Formula; Space group; Theory; Result
W4Te5S3; Cm; vdW-DF-C09; "volume of the conventional unit cell 532.3 Å³; number of atoms in the cell 24"
CuPt-ordered InGaSb2; -; DFT-PBE; "volume of the conventional unit cell (hexagonal axes) 396.0 Å³; number of formula units Z 3"
Ca1 O3 Po1; R-3, No. 148; PBE0; "unit cell volume (hexagonal axes) 467.4 Å³; number of formula units Z 6"
F4 Fe1 Li1; P2_1/c, No. 14; r²SCAN+U; volume of the unit cell (Z = 2) 130.7 Å³
Ba1 Cu1 Ge3; Fmm2, No. 42; PET-MAD-S 1.6 (machine-learned potential); "conventional cell volume 422.2 Å³; number of atoms in the cell 20; volume per atom 21.11 Å³"
Ca1 Cu3 Ga2 O12 Ta2; Pn-3, No. 201; DFT-r2SCAN; unit-cell volume (40 atoms) 414.8 Å³
Mo1 N2; P-6m2, No. 187; optB86b-vdW; "unit cell volume 28.36 Å³; number of atoms in the cell 3"
Br1 Cl1 Na6 O2; P4/mmm, No. 123; SevenNet-0 (machine-learned potential); "volume of the unit cell 191.1 Å³; number of atoms in the cell 10"
TcCoAl4; F222; DFT-r2SCAN; "cell volume V 322.6 Å³; number of formula units Z 4"
chalcopyrite-type ZnGeP2; -; r²SCAN+D3(BJ); unit cell volume (Z = 4) 313.6 Å³
CrB-type YSi; Cmcm, No. 63; WC; unit cell volume (Z = 4) 168.7 Å³
C1 Ge3 V5; P6_3/mcm, No. 193; DFT-r2SCAN; "volume of the unit cell 228.6 Å³; number of formula units Z 2"